crystal & space group & case & theory & result \\
\hline
Ni$_2$RhSn & C2/m & - & r²SCAN & n(Ni 3d) per atom summed over filled states 8.9; Ni 3d-band center vs. E$_F$ (occupied states) -1.83 eV; n(Rh 4d) per atom summed over filled states 8.5; Rh 4d-band center vs. E$_F$ (occupied states) -2.74 eV; n(Sn 5s) per atom summed over filled states 1.4; Sn 5s-band center vs. E$_F$ (occupied states) -8.72 eV \\
C$_{20}$H$_{38}$N$_2$O$_8$ & P$\bar{1}$ & - & HSE06 & theoretical band gap 6.3 eV \\
(20$\bar{1}$) Tc$_2$SBr$_2$Cl$_4$ surface & C2/m & - & r²SCAN+rVV10 & E$_{vac}$ − E$_F$ 6.5 eV \\
(111) Rh$_3$ZnGa$_2$ surface & P4/mmm & - & r²SCAN & E$_{vac}$ − E$_F$ 4.6 eV \\
C$_{15}$H$_{17}$Br$_2$FeN$_2$O$_3$ & P$\bar{1}$ & - & r²SCAN+rVV10 & ⟨V$_{Bader}$⟩(N) 11.2 Å³; ⟨V$_{Bader}$⟩(H) 6.5 Å³; ⟨V$_{Bader}$⟩(Fe) 7.9 Å³; ⟨V$_{Bader}$⟩(C) 9.8 Å³; ⟨V$_{Bader}$⟩(O) 13.7 Å³; ⟨V$_{Bader}$⟩(Br) 36.7 Å³ \\
La2MgPtO6 & R-3 & electrons & HSE06 with spin–orbit coupling & S (300 K, doping 1e+18 cm⁻³) -644 μV K⁻¹; S (300 K, doping 1e+19 cm⁻³) -446 μV K⁻¹; S (300 K, doping 1e+20 cm⁻³) -253 μV K⁻¹; S (300 K, doping 1e+21 cm⁻³) -92 μV K⁻¹ \\
Sr2MnNi3As4 & P-4m2 & - & r²SCAN & spontaneous magnetization 0.25 T; spin polarization of the density of states at the Fermi level 13 % \\
LiRhNiGa & F$\bar{4}$3m & - & LDA & formation energy from the elements -0.5 eV atom⁻¹ \\